crystal, symmetry, method, result
B4Ga2N3P3, #156, r2SCAN, cell volume (12 atoms) 134.2 Å³
N3Si2Y, #46, r2SCAN, cell volume 305.5 Å³; number of atoms in the cell 24; volume per atom 12.73 Å³